PBE gives tetragonal In₂BPSb₂ (I-4m2) a volume of 26.5 Å³ per atom.